{"formula": "ScNi₂Ga/InAlAs₂ (001)", "xc": "r²SCAN", "energy per unit interface area [J/m2]": 0.02}
{"formula": "ErAu2 on GaAs(001)", "xc": "r²SCAN", "energy per unit interface area [J/m2]": 0.29}
{"formula": "ScAu/ZnO (0001)", "xc": "r²SCAN", "energy per unit interface area [J/m2]": -3.18}
{"formula": "CoSi/ZnS (001)", "xc": "r²SCAN", "energy per unit interface area [J/m2]": 1.97}
{"formula": "Nb₃Ge/AlSb (001)", "xc": "r²SCAN", "energy per unit interface area [J/m2]": 0.69}
{"formula": "Lu₃Si₅/F-terminated diamond (111)", "xc": "r²SCAN", "energy per unit interface area [J/m2]": -5.59}
{"formula": "In on CdTe(001)", "xc": "r²SCAN", "energy per unit interface area [J/m2]": 0.13}
{"formula": "TiAl₂/O-terminated diamond (110)", "xc": "r²SCAN", "energy per unit interface area [J/m2]": -3.20}
{"formula": "Nb/BAs (001)", "xc": "r²SCAN", "energy per unit interface area [J/m2]": 0.161}
{"formula": "Ir2Si on Si(001), with segregated Te", "xc": "r²SCAN", "energy per unit interface area [J/m2]": 0.11}
{"formula": "CaSn₃/Si (110)", "xc": "r²SCAN", "energy per unit interface area [J/m2]": 0.72}
{"formula": "TiSi₂/Si (111), with Y segregation", "xc": "r²SCAN", "energy per unit interface area [J/m2]": 0.96}
{"formula": "Mo₃Ga/3C-SiC (100)", "xc": "r²SCAN", "energy per unit interface area [J/m2]": 2.47}
{"formula": "TiSi₂/ZnS (001)", "xc": "r²SCAN", "energy per unit interface area [J/m2]": 0.864}
{"formula": "VCo2Ga on c-BN(001)", "xc": "r²SCAN", "energy per unit interface area [J/m2]": 4.68}
{"formula": "NbRh₃/6H-SiC (0001̄)", "xc": "r²SCAN", "energy per unit interface area [J/m2]": 0.92}